Simulation summary

TiAuB in Cmcm by BEEF-vdW -> cell volume per atom 12.9 A^3/atom